Simulation summary

[PBEsol] rhombohedral Ru3Ir2Co2 intermetallic (No. 166): calculated bandgap energy = 0.0 eV
[HSE06] CoNi14As (Amm2): calculated bandgap energy = 0.0 eV
[r2SCAN] monoclinic lanthanum palladium gold nitride La6PdAu2N (No. 14): calculated bandgap energy = 0.0 eV
[r2SCAN] orthorhombic CCr6Ga2GeN2 (No. 63): calculated bandgap energy = 0.0 eV
[HSE06+D3(BJ)] monoclinic Hg2SSe3Te2 (No. 8), -1.5% biaxial strain in the (001) plane: calculated bandgap energy = 0.9 eV
[HSE06] tetragonal yttrium rhodium zinc silicide YRhZnSi2 (No. 119): calculated bandgap energy = 0.0 eV
[WC] trigonal sodium lithium iron hydride Na2LiFeH6 (No. 164): calculated bandgap energy = 0.0 eV
[HSE06] NaSe (P63/mmc): calculated bandgap energy = 1.5 eV
[r2SCAN+rVV10] orthorhombic cesium thallium mercury selenide CsTlHg2Se4 (No. 23): calculated bandgap energy = 1.5 eV
[r2SCAN+U] trigonal indium chromium molybdenum oxide InCrMo2O8 (No. 164): calculated bandgap energy = 2.7 eV
[r2SCAN] HfWZn4 (F-43m): calculated bandgap energy = 0.0 eV
[HSE06] rhombohedral sodium strontium manganese bromide Na2SrMnBr6 (No. 146): calculated bandgap energy = 5.0 eV